Compound & Space group & System & Method & Remark & Result \\
\hline
V6C2N & P-31m & - & r2SCAN meta-GGA & - & mean interband ε2 from 800 to 2500 nm 39 \\
chalcopyrite BeSnP₂ & - & - & r2SCAN meta-GGA & - & rms displacement along one axis at 0 K (Be) 0.067 Å; rms displacement along one axis at 0 K (Sn) 0.036 Å; rms displacement along one axis at 0 K (P) 0.047 Å \\
monolayer GaTe on Ti2CCl2 & - & - & r2SCAN+rVV10 with HSE06 band edges & this method failed a lab check: a barrier's change between two contacts, against spectra & electron barrier 0.911 eV; hole barrier 1.212 eV \\
Ag₂NiAu₉ & C2/m, #12 & - & optB86b-vdW & doubtful: it includes the strain energy of another functional's geometry & formation energy 0.00 eV per atom \\
NaBaHfTaO₆(210) surface & F4̄3m, #216 & - & r2SCAN meta-GGA & - & surface energy 1.53 J/m² \\
Ti₂CrB₆ & P6/mmm, #191 & - & r2SCAN meta-GGA & - & shear modulus 244 GPa; Young's modulus 552 GPa; Poisson ratio 0.13; density 4.73 g/cm³; hydrostatic bulk modulus 245 GPa; universal anisotropy index 0.17 \\
Ba₃Si₆O₉N₄ & P3, #143 & - & r2SCAN meta-GGA & signs depend on the cell's orientation & electrons' part of the Pockels coefficient (r51) 0.05 pm/V; electrons' part of the Pockels coefficient (r13) 0.04 pm/V; electrons' part of the Pockels coefficient (r22) 0.14 pm/V; electrons' part of the Pockels coefficient (r11) -0.10 pm/V; electrons' part of the Pockels coefficient (r41) 0.00 pm/V; electrons' part of the Pockels coefficient (r33) 0.03 pm/V \\
Na₄VS₄ & I4̄2m, #121 & - & r2SCAN+rVV10 & - & formation energy -1.19 eV per atom \\
Ba₃InSe₄Br & I4/mcm, #140 & antisite selenium on the bromine sublattice (Se_Br), at the defect's most favorable μ limit & r2SCAN+rVV10 with HSE06 band edges & - & formation energy with Fermi level in mid gap -0.21 eV \\
FrPmSe₂ & R3̄m, #166 & - & r2SCAN+rVV10 & - & distance to the next valence band 0.00 eV \\
Na₃POS₃ & Cmc2₁, #36 & - & r2SCAN meta-GGA & - & highest phonon frequency 1059 cm-1; highest longitudinal phonon frequency at gamma 1059 cm-1; mean phonon frequency 262 cm-1; Debye temperature of the mean phonon frequency 503 K; widest phonon gap 405 cm-1; zero point energy 48.7 meV/atom \\
NaNiCo₂F₈ & Cmmm, #65 & - & r2SCAN+U & - & magnetisation 0.42 T \\